DFT results

YBiO2I2 (P4mm, no. 99), sheet, 3-layer; r2SCAN+D3(BJ) (remark: doubtful); surface ionization potential: 6.50 eV
Ba2Sc2(B2O5)(BO3)2 (C2/c), (101) surface, ending in half a plane of ScO2 over BO, from the bulk band edges; DFT (r2SCAN); surface ionization potential: 6.13 eV
ScAl(BO3)2 (10-14) surface (R-3, no. 148), O termination above O and B, from the bulk band edges; hybrid DFT (HSE06); surface ionization potential: 8.70 eV
Ba2ZnTeO6 (100) surface (Fm-3m, no. 225), O termination above 2 Ba, from the bulk band edges; DFT (r2SCAN); surface ionization potential: 3.97 eV
C12H12CdN12 (P-1), (001) surface, ending in H (out of CH) over N, C, H, C, NH, H, C, NH, C, H, H, C, NH, C, H, NH, C, H, C, N, N, CH and C, from the bulk band edges; hybrid DFT (HSE06); surface ionization potential: 6.87 eV
In2(CN2)3 (11-20) surface (R-3c, no. 167), CN4 termination above 2 C, from the bulk band edges; DFT (r2SCAN); surface ionization potential: 7.24 eV
BeSiN2 (beryllium silicon nitride) (P4_12_12, no. 92), (100) facet; DFT (r2SCAN); surface ionization potential: 5.81 eV
Bi2NiGaO6 (0001) surface (R3, no. 146), Ni termination above 3 O, from the bulk band edges; DFT (r2SCAN); surface ionization potential: 5.01 eV
6H-SiC (P63mc), (10-10) surface, ending in half a plane of SiC over SiC, from the bulk band edges; hybrid DFT (HSE06); surface ionization potential: 6.16 eV [experimental value: SiC (cubic, F-43m): surface ionisation energy 7 eV (photoemission threshold)]
Sn2PtS5Se (Cm, no. 8), sheet, 2-layer; vdW-DF-C09 (remark: doubtful); surface ionization potential: 6.17 eV
LiLa(CO3)2 (010) surface (C2/c, no. 15); DFT (r2SCAN); surface ionization potential: 7.24 eV
C26H22Bi2Br6S4 (P-1), (010) surface, ending in H over H, C, H, H, CHS, 2 C (out of C2Br) and C, from the bulk band edges; hybrid DFT (HSE06); surface ionization potential: 5.41 eV